DFT-PBE predicts that InGaPAs (space group Cm) has a conventional cell volume of 400.4 Å³, a number of atoms in the cell of 16 and a volume per atom of 25.03 Å³. hybrid DFT (HSE06) predicts that Sr$_{6}$SeTe$_{5}$ (space group C2/m) has a conventional cell volume (Z = 2) of 873.0 Å³. DFT (r2SCAN) predicts that CaNiSnN$_{2}$ (space group P2$_{1}$/m) has a conventional cell volume of 157.3 Å³ and a number of atoms in the cell of 10. DFT (r2SCAN) predicts that MgRhIrO$_{6}$ (space group P$\bar{3}$1c) has a conventional cell volume (Z = 2) of 183.2 Å³. DFT (r2SCAN) predicts that B2 BaO has a conventional cell volume (2 atoms) of 36.56 Å³. optB86b-vdW gives full-Heusler Ni2HfSn (space group Fm-3m) a conventional cell volume (Z = 4) of 242.2 Å³. r2SCAN+D3(BJ)-ATM+SOC gives MoOS (space group P4/nmm) a conventional cell volume of 83.60 Å³ and a number of atoms in the cell of 6. PBEsol+D3(BJ) predicts that SnGe7 (space group Pmm2) has a conventional cell volume of 382.0 Å³, a number of formula units Z of 2 and a volume per atom of 23.88 Å³. hybrid DFT (HSE06) predicts that IrNiRu2Cu2 (space group C2/m) has a conventional cell volume of 303.6 Å³, a number of atoms in the cell of 24 and a volume per atom of 12.65 Å³. DFT (r2SCAN) predicts that Mg$_{5}$Hf$_{3}$N$_{2}$ (space group P$\bar{3}$m1) has a conventional cell volume of 180.9 Å³ and a number of atoms in the cell of 10. r2SCAN+rVV10 gives Hf2TiS6 (space group P-31m) a conventional cell volume of 191.5 Å³ and a number of formula units Z of 1. DFT (r2SCAN) gives MgMnSe2 (space group R-3m) a conventional cell volume (hexagonal axes) of 244.8 Å³ and a number of formula units Z of 3. DFT (r2SCAN) gives CdO (space group Fm$\bar{3}$m) a conventional cell volume of 105.4 Å³ and a number of atoms in the cell of 8. DFT (r2SCAN) gives Sc$_{3}$CSb (space group Pm$\bar{3}$m) a conventional cell volume (Z = 1) of 92.25 Å³. DFT-PBEsol predicts that MoWO$_{6}$ (space group P4mm) has a conventional cell volume of 111.9 Å³ and a number of atoms in the cell of 8. r2SCAN+rVV10 gives TlBS$_{2}$ (space group R$\bar{3}$c) a conventional cell volume (hexagonal axes) of 1726 Å³, a number of atoms in the cell of 72 and a volume per atom of 23.97 Å³. DFT (r2SCAN) gives Ta$_{3}$IrN (space group Cmcm) a conventional cell volume (Z = 4) of 290.8 Å³. DFT (r2SCAN) gives Zn$_{2}$STe (space group Cm) a conventional cell volume (32 atoms) of 762.4 Å³. HSE06+D3 gives P$_{2}$S$_{3}$ (space group P2$_{1}$/c) a conventional cell volume (20 atoms) of 420.4 Å³. r2SCAN+rVV10 gives Be3TeSe2 (space group Cmc21) a conventional cell volume of 450.0 Å³ and a number of formula units Z of 4. DFT (LDA) gives Lu$_{2}$GaAlO$_{6}$ (space group R3) a conventional cell volume (hexagonal axes) of 325.1 Å³, a number of formula units Z of 3 and a volume per atom of 10.84 Å³. PET-OMat-S (machine-learned potential) gives ScNiTiSi2 (space group C2/m) a conventional cell volume (Z = 4) of 301.5 Å³. r2SCAN+rVV10 predicts that Ti3TaN (space group Pm-3m) has a conventional cell volume of 71.70 Å³ and a number of formula units Z of 1. DFT (r2SCAN) predicts that VNb$_{3}$CN$_{3}$ (space group P3m1) has a conventional cell volume of 83.74 Å³ and a number of formula units Z of 1.